With r2SCAN shifted to the HSE06 gap, we obtain for CaB8O11(OH)4 (P2_1, no. 4) a static index of refraction (electronic only) of 1.52, a clamped-ion dielectric permittivity ε(∞) of 2.30, a n(589 nm) of 1.53, a birefringence in the long-wavelength limit of 0.077, a birefringence at 589 nm of 0.079 and a constringence of 87.
With DFT-r2SCAN, we obtain for CaTaBO5 (C2/c) a cohesive energy with SOC of 6.79 eV/atom.
With MACE-MPA-0 (machine-learned potential), we obtain for SrTa2SO5 (Cm) a formation energy of -2.82 eV/atom.
Calculations on a H–Mg defect pair (H_i–Mg_Si) in alpha-quartz SiO2 with DFT-HSE06 yield a magnetic moment (q = 0) of 1 Bohr magnetons and a magnetic moment (q = -1) of 0 Bohr magnetons.
Calculations on Mn2WSi (P4/mmm, no. 123) with DFT-r2SCAN yield a dNN(Mn–Si) of 2.49 angstrom and a dNN(Mn–W) of 2.49 angstrom.
Calculations on CsCrP2O7 (P2_1/c, no. 14) with r2SCAN+U yield a centroid of the Cs-projected phonon DOS of 73 cm^-1, a centroid of the Cr-projected phonon DOS of 312 cm^-1, a centroid of the P-projected phonon DOS of 646 cm^-1 and a centroid of the O-projected phonon DOS of 523 cm^-1.
With r2SCAN+rVV10, we obtain for Cs4CeAc3S8 (R-3m) a dNN(Ce–S) of 2.92 angstrom, a dNN(Ac–S) of 2.99 angstrom and a dNN(Cs–S) of 3.53 angstrom.
Calculations on NiCu4Zn3 (C2/m, no. 12) with DFT-r2SCAN yield a bare Drude plasma energy of 6.76 eV, a smallest principal Drude plasma energy ħω_p of 6.46 eV, a lowest bulk plasmon energy of 11.64 eV, a plasmonic quality factor −ε1/ε2 at 633 nm of 0.87, an opaque-surface solar absorptance α_sol of 27 % and a visible light transmittance of a 10 nm film of 24 %.
With DFT-r2SCAN, we obtain for NbMoS3 (P2_1/m, no. 11) a real part of the dielectric constant at a wavelength of 633 nm of 9.8 and an imaginary part of the dielectric constant at a wavelength of 633 nm of 11.
With DFT-r2SCAN, we obtain for Pd2AgB (R3m, no. 160) a mean atoms-in-molecules (AIM) basin volume for Pd of 15.8 Å^3, a mean atoms-in-molecules (AIM) basin volume for Ag of 18.3 Å^3 and a mean atoms-in-molecules (AIM) basin volume for B of 6.4 Å^3.
Calculations on SrAu4Bi (F-43m, no. 216) with DFT-r2SCAN yield an incompressibility of 94 GPa.
With LAK, we obtain for HfZrCN (P-6m2) (2 + 2 superlattice) a DOS within ~0.4 eV of EF of 0.272 states/eV per atom.
Calculations on YAuF6 (Pna2_1, no. 33) with r2SCAN+rVV10 yield a formation energy of -2.84 eV/atom.
Calculations on Sr2CaBN3 (P4/mmm, no. 123) with DFT-r2SCAN yield a position of the strongest infrared absorption band of 1712 cm^-1, an IIR of the strongest band of 1999 km/mol, a total intensity of the IR-active modes of 6527 km/mol and a highest longitudinal-optic (LO) polar mode frequency of 1753 cm^-1.
With DFT-r2SCAN, we obtain for Ca3Pt9B2As (P-3m1, no. 164) a width of the hyperbolic region of 0.00 eV and an average imaginary part of the interband relative permittivity (800–2500 nm) of 35.
Calculations on Li4Zn4AsP3 (Cm) with r2SCAN+D3(BJ)-ATM yield a hole effective mass (harmonic mean over directions) of 0.249 m0 and an excess enthalpy over a mechanical mixture of P63mc LiZnAs and P63mc LiZnP of 3.095 meV atom⁻¹.
With DFT-r2SCAN, we obtain for the 119Sn Mössbauer spectrum of V3Sn (Pm-3n, no. 223) a Sn IS vs. CaSnO3 or SnO2 of 1.44 mm/s, a quadrupole splitting ΔEQ of Sn of -0.24 mm/s, a principal EFG component Vzz at the Sn site of 2.90 ×10²¹ V/m² and a quadrupole asymmetry parameter for tin of 0.00.
With r2SCAN+U, we obtain for Rb2KPuBr6 (P2_1/c, no. 14) a plutonium site moment of 4.81 Bohr magnetons.
With r2SCAN+rVV10, we obtain for RbScSiSe4 (P2_1/m, no. 11) an E above hull of 30 meV atom⁻¹, a cohesive energy of the solid of 4.25 eV/atom and a density of 4.14 g/cm³.
Calculations on Hf3Ge2(100) covered by Ti2AlC(0001) with r2SCAN+rVV10 yield a work of interfacial separation of 3.43 J m⁻², a closest atomic contact across the interface of 2.51 angstrom and a contact potential of 0.64 eV.
Calculations on Ca3Zn9Si2 (Immm, no. 71) with DFT-r2SCAN yield a CIELAB lightness L* of 83, a CIE 1976 a* coordinate of 0.00, a CIE 1976 b* coordinate of 2 and a CIE 1976 a,b chroma of 2.
Calculations on CsK4CuO2Se (P4/mmm, no. 123) (+1.5% strain applied along the [001] axis) with DFT-PBEsol yield a mean atomic volume of 28.6 Å^3/atom.
With r2SCAN + spin-orbit coupling, we obtain for Ti6Nb2Mo (P-3m1, no. 164) a μ_orb of Nb (spins ∥ c) of -0.009 Bohr magnetons and an orbital magnetic moment of niobium with spins along the a axis of -0.009 Bohr magnetons.
Calculations on the ordered Hg0.5Cd0.5S (0 1 0) surface (Pmn2_1, no. 31) (a half layer of HgS termination above HgS and, on the other side, a half layer of HgS termination above CdS) with r2SCAN+rVV10 yield an average surface energy of 0.51 J m⁻² and a half the trace of the mean surface stress tensor (tensile positive) of 0.1 N/m.